DFT results

NbVCl6 (I4/mmm)
functional: r²SCAN
remark: not the ground state
total spin moment: 0.00 μB per formula unit

hexagonal ZrNbGa (P63/mmc)
functional: r²SCAN
magnetic moment per formula unit: 0.00 μB

tetragonal TaAu3 (I4/mmm)
functional: r2SCAN+rVV10
magnetic moment per formula unit: 0.00 μB

orthorhombic YbBeF4 (Pnna)
functional: HSE06
total magnetic moment per formula unit: 0.00 μB

rhombohedral CoAgAu5 (R3m)
functional: GGA-PBEsol
remark: another spin order may be lower
total magnetic moment: 1.83 μB per formula unit

rhombohedral ZnMn2N3 (R3m)
functional: r²SCAN
remark: the magnetic order is undecided
magnetic moment: 0.00 μB per formula unit

tetragonal Ca2NiN2 (I4/mmm)
functional: GGA-PBEsol
remark: doubtful: it relaxed to a cell whose proportions differ from the given one's by over 8%
magnetic moment per formula unit: 0.00 μB

monoclinic rhodium diarsenide (P21/c)
functional: r²SCAN
total spin moment: 0.00 μB per formula unit